Computed values

Q: What does r2SCAN+U give for perovskite europium manganite?
A: The bulk modulus K is 177 GPa.
In the lab, it shows a bulk modulus of 185 GPa (orthorhombic distorted perovskite, powder, 298 K, Birch-Murnaghan fit, synchrotron high-pressure XRD).

Q: What does r2SCAN+rVV10 give for orthorhombic Ba2AlSbS5 in Pnma?
A: The bulk modulus K is 34 GPa.